crystal  symmetry  functional  atomisation energy per atom including spin-orbit effects [eV per atom]
KNaPt(CN)4·3H2O  Cc  r²SCAN+rVV10  4.62
Li2Pt(OH)6  P-3  r²SCAN+rVV10  3.94
K2HfCl2F4  C2/m  r2SCAN  4.74